According to r2SCAN+SOC, Au₃Al (space group #123) has a unit-cell volume (4 atoms) of 66.66 Å³. At the DFT (PBEsol) level, SnTe₂ (tin ditelluride) (space group #164) shows a unit-cell volume of 90.41 Å³ and a number of atoms in the cell of 3. According to r2SCAN+SOC, CdSnSe (space group P3m1) has a unit-cell volume (Z = 1) of 77.32 Å³ and a volume per atom of 25.77 Å³. According to DFT (PBEsol), ZnHg₂Te₃ (space group #36) has a unit-cell volume (24 atoms) of 772.4 Å³ and a volume per atom of 32.19 Å³.